sinoite (disilicon dinitride oxide), start: r²SCAN by G0W0@r2SCAN => G0W0-corrected r2SCAN minimum direct band gap 7.63 eV, energy difference between the lowest direct and fundamental quasiparticle gaps (G₀W₀, r²SCAN starting point) 0.00 eV